DFT results

## SrY8Si9 (Cmcm)
DFT (LDA) results
magnetic moment: 0.00 μB per formula unit

## AgMn2Se3 (Cc)
r2SCAN+rVV10 results
magnetic moment: 9.0 μB per formula unit

## K2Ba2NpO6 (C2/m)
r2SCAN+U results
magnetic moment: 1.00 μB per formula unit

## antifluorite Ir2P
DFT-r2SCAN results
magnetic moment: 0.00 μB per formula unit

## SrCa2SnTe4 (I4/mmm)
r2SCAN+rVV10 results
magnetic moment: 0.00 μB per formula unit

## CoFe (R-3m)
DFT-PBEsol results
magnetic moment: 3.91 μB per formula unit

## CeNiGa (P-62m)
DFT-r2SCAN results
magnetic moment: 0.00 μB per formula unit

## L12 Ag3Au
r2SCAN+rVV10 results
magnetic moment: 0.00 μB per formula unit

## MnNpF6 (I4/m)
r2SCAN+U results
magnetic moment: 8.0 μB per formula unit

## Si5O(AsO4)6 (R-3)
DFT (LDA) results
magnetic moment: 0.00 μB per formula unit

## SrNi2Mn2O8 (R-3)
DFT-r2SCAN results
magnetic moment: 0.00 μB per formula unit

## La3CuNi2O9 (P-3c1)
DFT-r2SCAN results
magnetic moment: 0.00 μB per formula unit

## BaGaH5 (Pmn21)
DFT-r2SCAN results
magnetic moment: 0.00 μB per formula unit

## HBO2 (P212121)
DFT-r2SCAN results
magnetic moment: 0.00 μB per formula unit

## LiMnP3O9 (P212121)
DFT-r2SCAN results
remark: the magnetic order is undecided
magnetic moment: 0.00 μB per formula unit

## SrGaGeH (P3m1)
r2SCAN+rVV10 results
magnetic moment: 0.00 μB per formula unit

## VSb3S6 (Cmcm)
r2SCAN+rVV10 results
magnetic moment: 2.0 μB per formula unit

## Cu18O17(O2) (P1)
r2SCAN+U+rVV10 results
magnetic moment: 0.00 μB per formula unit

## Ca2Bi2O5 (P21/m)
DFT-HSE06 results
magnetic moment: 0.00 μB per formula unit

## Na2UO3 (C2/m)
HISS results
magnetic moment: 2.00 μB per formula unit

## Mn3GeC (I4/mcm)
DFT-HSE06 results
remark: doubtful
magnetic moment: 11.96 μB per formula unit

## TiZnSn (P63/mmc)
DFT-HSE06 results
remark: another spin order may be lower
magnetic moment: 1.22 μB per formula unit

## V2CrRh5 (Amm2)
DFT-r2SCAN results
remark: not the ground state
magnetic moment: 2.60 μB per formula unit

## Cu2BeSiTe4 (I-42m)
DFT-r2SCAN results
magnetic moment: 0.00 μB per formula unit